Crystal	Space group	Functional	Result
WNi₄Ag₃	#139	PET-OMat-S (machine-learned potential)	unit-cell volume 222.3 Å³; number of formula units Z 2
Sn₄CGe₃	#156	HSE06	unit-cell volume 202.5 Å³; number of atoms in the cell 8
NaInH₄	#63	optB88-vdW	unit-cell volume (24 atoms) 354.9 Å³
C₁₄H₁₁N₃O₅	#2	r²SCAN+rVV10	unit-cell volume (Z = 2) 663.3 Å³
MgHfN₂	#62	r²SCAN	unit-cell volume 207.8 Å³; number of atoms in the cell 16; volume per atom 12.99 Å³
WReS₃Se	#156	PBE+D3(BJ)	unit-cell volume (6 atoms) 105.9 Å³
ZnSiN2	R3m	PBEsol	unit-cell volume (hexagonal axes) 125.5 Å³; number of formula units Z 3
Ba₄AgP	#10	PET-OMat-S (machine-learned potential)	unit-cell volume 308.9 Å³; number of atoms in the cell 6
antipolar orthorhombic ZrO₂	-	PET-OMAD-S (machine-learned potential)	unit-cell volume (24 atoms) 266.8 Å³
Mo3CoPtN	P213	r²SCAN	unit-cell volume 307.0 Å³; number of formula units Z 4
Cu₂ZnSiS₃Te	#9	PBEsol	unit-cell volume (32 atoms) 627.5 Å³
SrSnO₂	#59	PBEsol	unit-cell volume (Z = 2) 163.2 Å³
FeAu₂Cu	#123	PBEsol	unit-cell volume 57.29 Å³; number of formula units Z 1
Se	#15	PBE	unit-cell volume (12 atoms) 336.2 Å³
NaCl-type ScP	-	LDA	unit-cell volume 141.1 Å³; number of atoms in the cell 8; volume per atom 17.63 Å³
Na5Mg2Tl4	P2/m	r²SCAN	unit-cell volume 304.4 Å³; number of formula units Z 1